Computed values

compound	space group	functional	result
NiNbMn2Ta2	C2/m	PET-OMat-S (machine-learned potential)	cell volume V (Z = 2) 173.7 Å³; volume per atom 14.47 Å³
NbTa	Pmm2	PBEsol	cell volume V 140.8 Å³; number of atoms in the cell 8; volume per atom 17.60 Å³